{"formula": "NaNbN2 (sodium niobium nitride)", "sg": "R-3m, No. 166", "xc": "r²SCANh", "unit cell volume (hexagonal axes, 12 atoms) [Å³]": 142.0, "volume per atom [Å³]": 11.83}
{"formula": "YGa2AlN4 (yttrium gallium aluminum nitride)", "sg": "P3m1, No. 156", "xc": "PBEsol", "unit cell volume (Z = 1) [Å³]": 100.9}
{"formula": "Ca2ZrTiAs4 (calcium zirconium titanium arsenide)", "sg": "P2/m, No. 10", "xc": "r²SCAN", "unit cell volume [Å³]": 177.4, "number of atoms in the cell": 8, "volume per atom [Å³]": 22.18}
{"formula": "KNaB2Cl8", "sg": "R-3", "xc": "r²SCAN+rVV10", "unit cell volume (hexagonal axes) [Å³]": 821.5, "number of formula units Z": 3}
{"formula": "TaNb2N3", "sg": "P-6m2", "xc": "PBE", "unit cell volume [Å³]": 65.62, "number of atoms in the cell": 6}
{"formula": "Sr2MgAg3Sn4 intermetallic", "sg": "P-4m2, No. 115", "xc": "r²SCAN", "unit cell volume (10 atoms) [Å³]": 258.8}
{"formula": "niobium oxide dibromide", "sg": "C2, No. 5", "xc": "vdW-DF3-opt2", "unit cell volume [Å³]": 363.0, "number of atoms in the cell": 16}
{"formula": "Mg2CdO3 (magnesium cadmium oxide)", "sg": "P2/m, No. 10", "xc": "HSE06", "unit cell volume (Z = 2) [Å³]": 129.1, "volume per atom [Å³]": 10.76}
{"formula": "cubic silicon diphosphide", "xc": "MS2", "unit cell volume (Z = 4) [Å³]": 182.5}
{"formula": "AgCu3Al6 intermetallic", "sg": "P3m1, No. 156", "xc": "PBEsol", "unit cell volume [Å³]": 152.7, "number of formula units Z": 1}
{"formula": "pilsenite (Bi4Te3)", "xc": "r²SCAN", "unit cell volume (hexagonal axes) [Å³]": 755.8, "number of atoms in the cell": 21, "volume per atom [Å³]": 35.99}
{"formula": "NbRu3", "sg": "P63/mmc", "xc": "MACE-MPA-0 (machine-learned potential)", "unit cell volume (8 atoms) [Å³]": 119.9}